Calculations on In2ZrSc4 (P-1) with r2SCAN yield a unit-cell volume (14 atoms) of 327.2 Å³. Calculations on GaCe (Cmcm) with PBEsol+D3(BJ) yield a unit-cell volume (8 atoms) of 180.9 Å³. With SevenNet-l3i5 (machine-learned potential), we obtain for YGaBr6 (Fm-3m) a unit-cell volume of 1316 Å³ and a number of atoms in the cell of 32. Calculations on Mo2PtCuS6 (P-3m1) with r2SCAN+rVV10 yield a unit-cell volume of 696.4 Å³, a number of atoms in the cell of 40 and a volume per atom of 17.41 Å³. With r2SCAN, we obtain for SnCuSc (P-62m) a unit-cell volume of 170.3 Å³ and a number of formula units Z of 3. Calculations on Sn2ZrHfS8 (P2/m) with SCAN+rVV10 yield a unit-cell volume of 277.0 Å³ and a number of atoms in the cell of 12. With vdW-DF-C09, we obtain for ScGe2TaO6 (Fm-3m) a unit-cell volume (Z = 4) of 510.3 Å³ and a volume per atom of 12.76 Å³. With optB88-vdW, we obtain for GaInAlN3 (C2/m) a unit-cell volume of 255.0 Å³ and a number of atoms in the cell of 24. With revPBE, we obtain for double perovskite WNiBa2O6 a unit-cell volume (Z = 4) of 550.4 Å³ and a volume per atom of 13.76 Å³. With PET-OMAD-S (machine-learned potential), we obtain for SnGeAs2 (I-42d) (remark: doubtful: it relaxed to a cell whose proportions differ from the given one's by over 8%) a unit-cell volume of 401.3 Å³ and a number of formula units Z of 4. With r2SCAN, we obtain for NaAu3Se2 (P-3m1) a unit-cell volume of 162.5 Å³ and a number of formula units Z of 1. Calculations on VTaSe3 (C2/m) with r2SCAN+rVV10 yield a unit-cell volume of 432.0 Å³, a number of formula units Z of 4 and a volume per atom of 21.60 Å³.